Hf2Pb3C3Sn2 (R3m) by LDA -> unit cell volume (hexagonal axes, 30 atoms) 609.9 Å³
monoclinic FO3PSr (#14) by r2SCAN -> unit cell volume 329.3 Å³, number of atoms in the cell 24
Cu3InO6 (Cm) by r2SCAN -> unit cell volume (Z = 10) 1174 Å³
CuPbF6 (P3) by PBEsol (remark: doubtful) -> unit cell volume (24 atoms) 356.9 Å³
tetragonal GaIr4Sn3Y2 (#115) by r2SCAN -> volume of the unit cell (10 atoms) 202.7 Å³
rhombohedral Cu6S3Se2Te (#160) by r2SCAN -> cell volume (hexagonal axes) 694.9 Å³, number of formula units Z 3, volume per atom 19.30 Å³
orthorhombic MnPtZn (#44) by r2SCAN -> unit cell volume (6 atoms) 86.70 Å³
RuIr (P-6m2) by r2SCAN -> unit-cell volume 27.70 Å³, number of formula units Z 1
Co2AgAl (P4/mmm) by MACE-MPA-0 (machine-learned potential) -> cell volume (4 atoms) 52.93 Å³
monoclinic Au5Pt (#12) by EAM (force field) -> unit cell volume (12 atoms) 212.1 Å³, volume per atom 17.68 Å³
trigonal AsTe3Zr3 (#156) by r2SCAN+rVV10 -> unit-cell volume 180.9 Å³, number of formula units Z 1, volume per atom 25.84 Å³
tetragonal Au8In (#139) by r2SCAN -> unit cell volume 322.8 Å³, number of formula units Z 2